Computed values

Sr2Pt3Cu [R-3m] by vdW-DF3-opt2 -> electronic DOS in a window of about ±0.4 eV centered on the Fermi energy 0.451 states/eV per atom
Sr3NbFe2S9 [P-3m1] by mBEEF -> electronic DOS in a window of about ±0.4 eV centered on the Fermi energy 0.436 states/eV per atom, degree of spin polarisation around EF -32.67 %, maximum site-projected spin moment 3.382 Bohr magnetons
SrAg2Al3 [P6/mmm] by GGA-PBEsol -> electronic DOS in a window of about ±0.4 eV centered on the Fermi energy 0.281 states/eV per atom
Nb2MoVS8 [Pmm2], As_{S} (next to 1 Mo and 2 Nb), 12.5% As by rVV10 -> electronic DOS in a window of about ±0.4 eV centered on the Fermi energy 0.554 states/eV per atom, degree of spin polarisation around EF -12.70 %, M_tot per cell 1.651 Bohr magnetons, maximum site-projected spin moment 0.943 Bohr magnetons
VCo5Ga6 [Immm], +1% biaxial strain in the (010) plane by r²SCAN -> electronic DOS in a window of about ±0.4 eV centered on the Fermi energy 0.458 states/eV per atom, degree of spin polarisation around EF 9.20 %, maximum site-projected spin moment 1.714 Bohr magnetons
SrMg9Ag2 [P6/mmm], In substituting for Ag, 1 in 12 by GGA-PBEsol -> electronic DOS in a window of about ±0.4 eV centered on the Fermi energy 0.399 states/eV per atom
Ti3W3Ge2Si [P-62m] by r²SCAN -> electronic DOS in a window of about ±0.4 eV centered on the Fermi energy 0.694 states/eV per atom, highest Gamma-point phonon wavenumber of the calculated cell 476.0 cm-1
Ti4AgCu3Al4 [Amm2], neutral V_{Al} (next to 1 Ag, 2 Al, 3 Cu and 6 Ti), 36-atom cell by HSE -> electronic DOS in a window of about ±0.4 eV centered on the Fermi energy 0.396 states/eV per atom, degree of spin polarisation around EF 0.71 %, maximum site-projected spin moment 1.346 Bohr magnetons
SrMgZn2Si2 [C2/m] by HSE -> electronic DOS in a window of about ±0.4 eV centered on the Fermi energy 0.126 states/eV per atom
NbAu4Ag [P4/mmm] by HSE -> electronic DOS in a window of about ±0.4 eV centered on the Fermi energy 0.364 states/eV per atom
MgLaRhSi2 [I-4m2] by optB88-vdW -> electronic DOS in a window of about ±0.4 eV centered on the Fermi energy 0.492 states/eV per atom
ordered Ba0.5Sr0.5Mg2Ag3 [P6/mmm], +4.5% biaxial strain in the (10-10) plane, other dimensions held by rVV10 -> electronic DOS in a window of about ±0.4 eV centered on the Fermi energy 0.481 states/eV per atom
Ti2V3Fe [R-3m] by HSE12 -> electronic DOS in a window of about ±0.4 eV centered on the Fermi energy 0.464 states/eV per atom, shear modulus (VRH average) 86.31 GPa, Young's modulus (Voigt–Reuss–Hill average) 226.7 GPa, elastic stiffness constant C11 304.2 GPa, elastic stiffness constant C12 147.0 GPa, elastic stiffness constant C13 141.8 GPa
Hf4Pt4Zn3Cd [P-1], +2.4% biaxial strain in the (010) plane by r²SCAN -> electronic DOS in a window of about ±0.4 eV centered on the Fermi energy 0.400 states/eV per atom, ΔE vs. the undeformed cell 16.90 meV atom⁻¹, mean biaxial stress (tension positive) 6.370 GPa
SrLa2Cu6 [P6/mmm] by r²SCAN -> electronic DOS in a window of about ±0.4 eV centered on the Fermi energy 0.584 states/eV per atom
CuAgIn2Te4 [Pm] by BEEF-vdW -> electronic DOS in a window of about ±0.4 eV centered on the Fermi energy 0.117 states/eV per atom
CuGeSiP3 [Cm], -2.25% biaxial strain in the (100) plane, other dimensions held by r²SCAN -> electronic DOS in a window of about ±0.4 eV centered on the Fermi energy 0.153 states/eV per atom, ΔE vs. the undeformed cell 14.73 meV atom⁻¹, mean biaxial stress (tension positive) -5.789 GPa
UPt4Sn [F-43m] by r²SCAN -> electronic DOS in a window of about ±0.4 eV centered on the Fermi energy 0.949 states/eV per atom, degree of spin polarisation around EF 60.41 %, maximum site-projected spin moment 2.236 Bohr magnetons
ZrNbVMn [P4/mmm], 1 + 1 superlattice by BEEF-vdW -> electronic DOS in a window of about ±0.4 eV centered on the Fermi energy 1.054 states/eV per atom
PtGaSi [P4/nmm] by LDA+SOC -> electronic DOS in a window of about ±0.4 eV centered on the Fermi energy 0.321 states/eV per atom
Ba6Zn2HgIn3 [Immm], +6.75% shear strain between [010] and [100] by MS-B86bl -> electronic DOS in a window of about ±0.4 eV centered on the Fermi energy 0.753 states/eV per atom
Tl2SbBi [P-4m2] by HSE -> electronic DOS in a window of about ±0.4 eV centered on the Fermi energy 0.137 states/eV per atom
AgAl [Fmm2], Cu_{Ag} (site 2 of 4), 1 in 12 by r2SCAN+SOC -> electronic DOS in a window of about ±0.4 eV centered on the Fermi energy 0.342 states/eV per atom
Pt2In3 [P-3m1], Fe_{In} (6-fold site), 16.7% Fe by HSE12 -> electronic DOS in a window of about ±0.4 eV centered on the Fermi energy 0.238 states/eV per atom, degree of spin polarisation around EF -5.21 %, M_tot per cell 3.576 Bohr magnetons, maximum site-projected spin moment 3.580 Bohr magnetons